We ran r2SCAN+U on tetragonal Ba3WO6 (I4/m) and found that its formation energy is -2.91 eV per atom.

We ran r2SCAN shifted to the HSE06 gap + SOC on rhombohedral Fr4KLiGa2F12 (R-3m) and found that its onset of direct absorption at 1 per μm is 8.04 eV, its calculated onset above band gap is 0.13 eV, its onset of direct absorption at 10 per μm is 8.87 eV, its direct absorption at 589 nm is 0.00 per μm and its efficiency of an ideal solar cell 0.5 μm thick by direct absorption is 0.0 %.

We ran r2SCAN+rVV10 on trigonal WV3S2Se6 (P3m1) and found that its volume is 19.9 Å³ per atom.

We ran GFN1-xTB (tight binding) on Al4As3Sb (Pmm2) (-0.5% biaxial strain in the (001) plane) and found that its energy relative to the unstrained cell is 0.257 meV/atom and its mean in-plane stress, positive in tension is -0.377 GPa.